compound, space group, case, lab value, theory, result
C9H10ClNO3S, P-1, -, -, r2SCAN+rVV10, formation energy -0.29 eV per atom
Ta4Cu3, P6/mmm, (11-20) face, -, r2SCAN, surface energy 2.67 J/m²
rhombohedral trinickel carbide, -, "(10-10) biaxial strain, ε = +1%", "unstrained Ni3C (R-3c): a = 4.553, c = 12.92 Å; unstrained Ni3C (trigonal, R-3c): density = 7.957 g/cm³", r2SCAN, lattice constant c 12.95 Å; density 8.082 g/cm³; mean distance to the nearest neighbour 1.868 Å; shortest distance from Ni to its first shell of neighbours 1.867 Å; longest distance from Ni to its first shell of neighbours 1.876 Å; strain normal to the (10-10) plane -1.156 %
HfSbS, C2/m, -, -, r2SCAN, mean Bader basin volume (Hf) 14.1 Å³; mean Bader basin volume (Sb) 31.1 Å³; mean Bader basin volume (S) 25.6 Å³
In5As3Se3, Pmm2, electrons, -, HSE06 with spin–orbit coupling, highest power factor over relaxation time (300 K) 1.2 ×10¹⁰ W/(m K² s); highest power factor over relaxation time (600 K) 3.2 ×10¹⁰ W/(m K² s); highest power factor over relaxation time (900 K) 5.7 ×10¹⁰ W/(m K² s)
low-temperature germanium disulphide, Fdd2, "As(Ge) defect, 8a site at (0, 0, 0)", -, r2SCAN+rVV10 with HSE06 band edges, zero phonon line (electron capture at charge +1) 1.93 eV; relaxation energy (electron capture at charge +1) 0.93 eV; mean phonon energy (electron capture at charge +1) 34 meV; lower bound on the Huang Rhys factor (electron capture at charge +1) 27.1; classical barrier to nonradiative capture (electron capture at charge +1) 0.27 eV; emission peak if radiative (electron capture at charge +1) 1.01 eV
CaCu2S2, P-3m1, -, -, r2SCAN, density 4.49 g/cm³; energy above competing phases 17 meV/atom; cohesive energy 4.26 eV/atom
Rh2InSn2, Pmmn, -, -, r2SCAN, formation energy -0.43 eV per atom
Mg8PdAu2, C2/m, -, -, r2SCAN, wavelength (dip in reflectance) 700 nm; reflectance (dip in reflectance) 72 %
CsLiIn2Br8, R32, -, -, r2SCAN+rVV10 shifted to the HSE06 gap, onset of direct absorption at 1 per μm 4.12 eV; theoretical onset above band gap 0.18 eV; onset of direct absorption at 10 per μm 4.45 eV; direct absorption at 589 nm 0.00 per μm; efficiency of an ideal solar cell 0.5 μm thick by direct absorption 0.0 %
cubic cadmium monosulfide, F-43m, (110) face, -, r2SCAN, surface energy 0.46 J/m²
AuAg2SnBi, P3m1, at the lattice parameters of AuIn2SnBi, -, PBEsol, theoretical band gap 0.00 eV
BeVF4, Cmcm, -, -, r2SCAN with spin–orbit coupling, "orbital moments (spins along a, V) -0.028 μB; orbital moments (spins along b, V) -0.028 μB"
Cs2PtH6, Fm-3m, -, -, r2SCAN, "electrons per atom (filled shells, Cs 5p) 6.0; band centre from the valence band top (filled shells, Cs 5p) -6.66 eV; electrons per atom (filled shells, Pt 5d) 8.8; band centre from the valence band top (filled shells, Pt 5d) -1.67 eV; electrons per atom (filled shells, H 1s) 1.3; band centre from the valence band top (filled shells, H 1s) -1.32 eV"
Sr3B6O11F2, P21, "S on F's site, site 2a at 0.37 0.92 0.39", -, r2SCAN with HSE06 band edges, transition level above valence band (0/-1) 2.90 eV; transition level below conduction band (0/-1) 4.34 eV
mercuric cyanamide, R-3m, -, -, r2SCAN+D3(BJ), mean electron effective mass 0.49 electron masses